At the AM05 level, chalcopyrite silver gallium ditelluride (uniaxial strain ε = -0.5% along [110]) shows a theoretical smallest direct gap of 0.408 eV. When unstrained AgGaTe2 (chalcopyrite, I-42d) is measured, the band gap is 1.32 eV (300 K).
According to DFT-LDA, La2InGe3Al4 (space group Amm2) has a volume per atom of 20.5 Å^3/atom.
At the r2SCAN meta-GGA level, Ga2GeO4F2 (space group Pnma) (at a temperature of 600 K) shows a κL ∥ a (within one 100 nm grain) of 4.0 W/(m K), a grain-interior phonon thermal conductivity parallel to b at 100 nm grain size of 4.0 W/(m K) and a single-grain lattice thermal conductivity κl (c axis, 100 nm grain) of 4.1 W/(m K).
According to r2SCAN meta-GGA, NbHf2ScC4 (space group P2/m) has a rigidity modulus of 185 GPa, an E of 441 GPa, a Poisson ratio (ν) of 0.20, a crystallographic density Dx of 9.31 g cm⁻³, an inverse volume compressibility of 241 GPa and a universal elastic anisotropy index of 0.02.
According to r2SCAN with HSE06 band edges, V on Rh's site in Sr2RhTaO6 (space group I4/m) (in the growth that favours it most) has an energy of formation for net charge +1 with the electron chemical potential at the VBM of -0.22 eV, an energy of formation for net charge 0 with the electron chemical potential at the VBM of 1.52 eV and an energy of formation for net charge -1 with the electron chemical potential at the VBM of 4.12 eV.
At the r2SCAN+rVV10 level, C6H5N3 (space group P2_1/m) shows a C11 of 14.3 GPa, a C12 of 7.9 GPa, a C13 of 12.4 GPa, a C22 of 37.6 GPa, a C23 of 12.1 GPa and a C33 of 33.3 GPa.
At the RPA@PBEsol level, GaCoPdTi (space group F-43m) (remark: doubtful: it includes the strain energy of another functional's geometry) shows an E_form of -0.55 eV atom⁻¹.
At the r2SCAN+rVV10 level, PaY2K3Te6 (space group C2/m) shows a Fermi-level density of states g(EF) in the presence of SOC of 0.56 per eV per atom.
According to r2SCAN+U, Ni3Ca2O8 (space group C2/m) (at a temperature of 300 K) has a lattice component of thermal conductivity (κl) of 20 W/(m K), a κL (isotopically pure) of 20 W/(m K), a κL at 100 nm grain size of 11 W/(m K), a thermal diffusivity of the lattice of 7.4 mm²/s, a volumetric heat capacity at constant volume of 2.68 MJ/(m³ K) and a Cv-weighted anharmonic phonon linewidth as % of frequency of 0.64.
According to r2SCAN + spin-orbit coupling, KB3N2H12 (space group Cmcm) has a r2SCAN gap with SOC of 5.82 eV.
According to r2SCAN shifted to the HSE06 gap, W2GaCuO8 (space group C2/c) has a refractive index extrapolated to infinite wavelength of 2.68, an ε∞ of 7.16, an index of refraction at 589 nm of 3.31, a zero-frequency electronic birefringence Δn(0) of 0.270, a birefringence at a wavelength of 589 nm of 0.363 and a photon energy at which the direct absorption coefficient reaches 1 μm⁻¹ of 1.91 eV.
At the HSE06 hybrid DFT level, SnCd3O (space group Pm-3m) shows a density of states within about 0.2 eV of the Fermi energy of 0.295 states/eV per atom.
According to HSE06 hybrid DFT, InCu (space group P63/mmc) (at 20 GPa) has a frequency of the lowest Γ-point optical mode (negative values denote imaginary frequencies) of 138.0 cm^-1.
At the r2SCAN with HSE06 band edges level, Zr2Si on Si(001) (remark: this method failed its lab check) shows a ΦBn of 0.38 eV and a ΦBp of 0.74 eV.
According to r2SCAN+rVV10, Cs3AcBi2O6 (space group P-3m1) has an E_form of -2.01 eV atom⁻¹.
At the r2SCAN meta-GGA level, GaCaN (space group P4/nmm) shows a C11 of 148 GPa, a C12 of 40.8 GPa, a C13 of 40.9 GPa, a C33 of 224 GPa, a C44 of 53.5 GPa and a C66 of 50.1 GPa.